- MgPmRbBr6 (space group P-31c): r2SCAN+rVV10 electron band mass 2.60 m_e
- SrCoAsO5H (space group P2_12_12_1): r2SCAN+U electron band mass 0.48 m_e
- C8H15ClN4O3 (space group P-1): r2SCAN+rVV10 electron band mass 7.20 m_e
- AlIrNbLi (space group F-43m): HSE06 electron band mass 0.28 m_e
- Al4Te4BrClI2 (space group P1): EV93 electron band mass 0.41 m_e
- BaCaCr2O8 (space group P-3m1): r2SCAN electron band mass 5.00 m_e
- Hf2Ag3F14 (space group P-1): r2SCAN electron band mass 4.50 m_e
- C20H8N2S4 (space group P2_1), at a pressure of 6 GPa: optPBE-vdW electron band mass 5.93 m_e
- NaEuAlH6 (space group F-43m): r2SCAN electron band mass 0.52 m_e
- bromoform (CHBr3) (space group P6_3): r2SCAN+D3(BJ) electron band mass 1.42 m_e
- Mg2Zn3S5 (space group Imm2): MVS electron band mass 0.25 m_e
- NaMg4(AsO4)3 (space group I-42d): r2SCAN electron band mass 0.44 m_e
- TlSbF6 (space group R-3), lattice parameters set to TlUF6 values: PBEsol+SOC electron band mass 0.98 m_e
- TaTiGaO6 (space group P4_2nm): r2SCAN electron band mass 1.20 m_e
- ScNaP2O7 (space group P2_1/c): r2SCAN electron band mass 18.00 m_e
- K4As3 (space group Cmcm): r2SCAN+rVV10 electron band mass 0.69 m_e
- In3MgK3Cl8 (space group R-3m): r2SCAN+rVV10 electron band mass 1.80 m_e
- Cu4Sc2Lu2O4SeS3 (space group I4mm): r2SCAN electron band mass 1.75 m_e
- AlGa3PAs2Sb (space group P1): HSE06 (remark: doubtful) electron band mass 0.12 m_e
- V5Na3O14 (space group P31m): r2SCAN electron band mass 2.10 m_e
- AmRb6O6 (space group R-3): r2SCAN electron band mass 25.00 m_e
- C7H19CoN12 (space group P-1): r2SCAN+rVV10 electron band mass 28.00 m_e
- MgSrI4 (space group P2/m): r2SCAN+rVV10 electron band mass 0.40 m_e
- Na2MgCdAs2 (space group P-4m2): BEEF-vdW (remark: doubtful: the gap is so narrow that the bands may be inverted) electron band mass 0.04 m_e